{"compound": "Y3Rh9Sn3Si2", "space_group": "P-62m", "method": "HSE06+SOC", "intrinsic thermopower at 300 K [μV/K]": -5, "intrinsic thermopower at 600 K [μV/K]": -10, "intrinsic thermopower at 900 K [μV/K]": -12}
{"compound": "Ag2 Ba1 Ge1 S4", "space_group": "I-42m", "method": "r2SCAN+SOC", "Seebeck coefficient along a at zero doping and T = 600 K [μV/K]": -390, "Seebeck coefficient along a at zero doping and T = 900 K [μV/K]": -281, "undoped c-axis Seebeck coefficient at 600 K [μV/K]": -431, "undoped c-axis Seebeck coefficient at 900 K [μV/K]": -303}